- monoclinic MgInSe2I in P2/m: PBE+D3(BJ) unit cell volume 144.6 Å³, number of formula units Z 1